r2SCAN predicts that Sc7Mg2 (space group P-31m) (remark: metallic, and in good metals electrons carry most of the heat) has a bulk-to-shear modulus ratio of 2.16, a longitudinal wave speed cL of 5.54 km s⁻¹, a transverse wave speed cT of 2.96 km s⁻¹, a Debye sound velocity vD of 3.31 km s⁻¹, a θD of 338 K and a minimum phonon thermal conductivity of 0.75 W m-1 K-1. r2SCAN gives AgZn₈ (space group I4/mmm) an electric field gradient Vzz at Ag of 0.55 ×10²¹ V/m² and an Ag-site field-gradient asymmetry parameter of 0.00.